1. Ga3BP3Sb (Amm2): r2SCAN+D3(BJ) lowest optical phonon at the zone centre (negative if imaginary) 79.96 cm⁻¹
2. La6WO12 (R-3): r2SCAN theoretical least direct gap with spin-orbit coupling 3.51 eV
3. alpha-Li3BO3, Ge substitutional on B, growth conditions most conducive to defect formation: r2SCAN with HSE06 band edges (remark: further charges may be stable) formation energy with Fermi level at valence band top (charge 0) 2.78 eV, formation energy with Fermi level at valence band top (charge -1) 6.80 eV
4. La2PtCu (Amm2): r2SCAN bulk modulus 68 GPa
5. Mg2ZrZn (Pmma): r2SCAN states at the Fermi level 0.40 per eV per atom
6. Y2NiSi (P21/m): r2SCAN shear modulus 42.6 GPa, Young's modulus 109 GPa, Poisson ratio 0.28, density 5.12 g/cm³, hydrostatic bulk modulus 80.6 GPa, universal anisotropy index 0.41
7. Hg4CdS5 (P3m1), (11-20) surface: HSE06, as a correction to r2SCAN+rVV10 surface ionisation energy by HSE06 at the most stable face 5.68 eV, surface electron affinity by HSE06 4.98 eV
8. HfZrGe2O8 (I-4m2), -0.8% isotropic strain within the (100) plane: PBEsol theoretical band gap 4.34 eV
9. La2HAsO (I-4m2): r2SCAN shifted to the HSE06 gap refractive index at long wavelengths 3.07, electronic permittivity 9.45, refractive index at 589 nm 3.40, birefringence at long wavelengths 0.209, birefringence at 589 nm 0.034, onset of direct absorption at 1 per μm 0.74 eV
10. Mg5Pd6Bi (Cmmm): r2SCAN mean Bader basin volume (Mg) 5.7 Å³, mean Bader basin volume (Pd) 24.8 Å³, mean Bader basin volume (Bi) 22.4 Å³
11. PaBN (Cmcm): r2SCAN formation energy -1.34 eV/atom
12. TbCoSi3 (I4mm): r2SCAN plasma energy 4.1 eV, root mean square Fermi speed 0.59 ×10⁶ m/s, states of both spins at Fermi level 0.29 per eV per atom, electron phonon coupling lambda 0.34, transport electron phonon coupling 0.35, phonon energy below which half of the transport coupling lies 24 meV